Simulation summary

Calculations on orthorhombic ZrCuKS3 (Cmcm) with DFT (r2SCAN) yield a vibrational free energy F_vib at T = 50 K of 34 meV atom⁻¹, a vibrational free energy F_vib at T = 100 K of 31 meV atom⁻¹, a vibrational free energy F_vib at T = 200 K of 13 meV atom⁻¹, a vibrational free energy F_vib at T = 298 K of -15 meV atom⁻¹, a vibrational free energy F_vib at T = 600 K of -144 meV atom⁻¹ and a vibrational free energy F_vib at T = 1000 K of -373 meV atom⁻¹.
Calculations on TiRu on c-BN(110) with DFT (r2SCAN) yield a specific interface energy γ_i of 3.05 J/m².
Calculations on VIrGe (P-6m2) with DFT (r2SCAN) yield an EFG tensor eigenvalue V_zz for V of -2.30 ×10²¹ V/m², an EFG asymmetry (V) of 0.00, a V NQCC (absolute value) of 2.89 MHz, a highest V NQR frequency of 0.620 MHz, an EFG tensor eigenvalue V_zz for Ge of 16.8 ×10²¹ V/m² and an EFG asymmetry (Ge) of 0.00.
With DFT (r2SCAN), we obtain for TiV4Al5 (P4/mmm) a heat of formation of -0.32 eV/atom.
Calculations on tetragonal Mo4W5Nb (P4/mmm) with DFT (r2SCAN) yield an EFG tensor eigenvalue V_zz for Nb of 2.15 ×10²¹ V/m², an EFG asymmetry (Nb) of 0.00, a Nb NQCC (absolute value) of 16.7 MHz and a highest Nb NQR frequency of 2.78 MHz.
With DFT (r2SCAN), we obtain for La3Y3Au4 (Amm2) a mean Bader charge on lanthanum atoms of 1.30 e, a mean Bader charge on yttrium atoms of 1.18 e and a mean Bader charge on gold atoms of -1.86 e.
Calculations on monoclinic Fe2YO4 (P2/m) with HISS (remark: doubtful: the cells may differ in a second way, such as a distortion that only some of them made, so their differences needn't come from the stated change) yield a calculated widest DOS gap near the Fermi level E_F of 1.633 eV, a calculated electronic gap between occupied and empty levels of 1.441 eV and a largest single-site spin moment (m_max) of 3.854 μ_B.
Calculations on trigonal ZrNaKCl6 (P-31c) with r2SCAN+rVV10 yield a shortest Zr–Cl bond length of 2.48 angstrom, a shortest Na–Cl bond length of 2.76 angstrom and a shortest K–Cl bond length of 3.08 angstrom.